Calculated properties

We ran r2SCAN+U on KFe(NO3)(PO4) (space group P-1) and found that its maximum spin moment within an atomic sphere is 3.97 μB.

We ran r²SCAN on Ba2Pd3Sn (space group R-3m) and found that its unscreened intraband plasma energy is 3.59 eV, its minimum unscreened ħω_p over polarizations is 3.19 eV, its lowest plasmon frequency is 10.20 eV, its solar absorptance of an opaque sample is 48 %, its visible light transmittance of a 10 nm film is 37 % and its spectral width of the indefinite-permittivity range is 0.00 eV.

We ran GGA-PBEsol on Mn substituting for Al in α-Al2O3 (space group R-3c) (1 in 16) and found that its substitutional energy is 4.3 eV.

We ran HSE on interstitial Li in orthorhombic YF3 (space group Pnma) (remark: further charges may be stable) and found that its zero-phonon line for hole capture in charge state 0 is 9.17 eV, its Franck–Condon relaxation energy on hole trapping by the 0 charge state is 1.56 eV, its average phonon energy for hole capture in charge state 0 is 46 meV, its lower limit of the Huang-Rhys parameter for hole capture at q = 0 is 33.5, its classical activation barrier to radiationless hole capture at a centre of charge 0 is 9.30 eV and its PL peak position for radiative hole capture by the 0 charge state is 7.62 eV.